Sc₄GeC₂Bi in P6̄m2, hexagonal by DFT (r2SCAN) (remark: metallic, and in good metals electrons carry most of the heat) => bulk/shear modulus ratio 1.61, speed of sound (longitudinal) 5.74 km/s, shear wave velocity 3.35 km/s, Debye sound velocity vD 3.72 km/s, TD 424 K, κL,min 1.0 W/mK
Ag₂CdO₄ in I4₁/a, tetragonal, In_Cd by hybrid DFT (HSE06) (remark: further charges may be stable) => transition level ε(+1/0) measured from the VBM 2.03 eV, transition level ε(+1/0) measured down from the CBM 0.13 eV
Ge5Si11 in P1, (010) surface by DFT (r2SCAN) (remark: may be polar) => γ_surf 1.49 J m⁻²
KTP-type potassium germanyl phosphate, C_O, 4a site at (0.11, 0.81, 0.53) by r2SCAN with HSE06 band edges => number of unpaired spins in charge state +2 0.00, number of unpaired spins in charge state +1 1, number of unpaired spins in charge state 0 0.00, number of unpaired spins in charge state -1 1, number of unpaired spins in charge state -2 0.00
Hf₃Rh₅ on diamond (111) by DFT (r2SCAN) => specific interfacial energy 3.75 J m⁻²
NiAl₇ (110) surface in Fm3̄m, cubic, non-spin-polarized by DFT (r2SCAN) => WF 4.08 eV
Cu₄TiS₄ in I4̄2m, tetragonal by DFT (r2SCAN) (remark: signs depend on the cell's orientation) => piezoelectric stress constant (e14) -0.17 C/m², piezoelectric stress constant (e36) -0.07 C/m²
EuCdSn in P6₃mc, hexagonal by DFT (r2SCAN) => compression modulus 46 GPa
PdAuAl₄ in P4/mmm, tetragonal by DFT (r2SCAN) => intraband plasma frequency 7.65 eV, Fermi velocity vF (rms) 11.1 ×10⁵ m/s, product of electrical resistivity ρ and carrier mean free path λ 9.64 ×10⁻¹⁶ Ω m², ωp,min 7.25 eV, ħω_p (max) 7.85 eV, resistivity scaling figure of merit ρλ for the best axis 9.12 ×10⁻¹⁶ Ω m²
HgSnS₂ in Amm2, orthorhombic, at the lattice parameters of PbSnS₂ by r2SCAN+rVV10 => average nearest-neighbor distance ⟨dNN⟩ 2.623 Å, average distance from the Hg site to its 5 nearest neighbors 2.858 Å
CaPd₆Bi₆ in Immm, orthorhombic by DFT (r2SCAN) => CIELAB lightness L* 83, CIELAB red-green coordinate a* -1, CIELAB b* (+ yellow, − blue) 7, chroma (C*ab) 7
BaCoO2 in P3121 by r2SCAN+U => maximum magnetic moment on an individual atom 2.38 μB, μ0M 0.00 T, energy of the lowest non-ferromagnetic order relative to the ferromagnetic state -74 meV per magnetic atom
RbBeTiS₃ in Cmcm, orthorhombic by hybrid DFT (HSE06) => calculated energy band gap 1.59 eV
Li₃LuAs₂ in P3̄m1, trigonal by r2SCAN+SOC => volume per atom 16.8 Å³/atom
Sc₃Pd₂Si₃ in Cmcm, orthorhombic by DFT (r2SCAN) => Sc 3d contribution to N(EF) in states per eV per Sc atom 0.59, Pd 4d contribution to N(EF) in states per eV per Pd atom 0.17, Si 3p contribution to N(EF) in states per eV per Si atom 0.22
WRu2Li in Fm-3m, on the lattice of WRu2Zn by revTPSS => calculated energy band gap 0.00 eV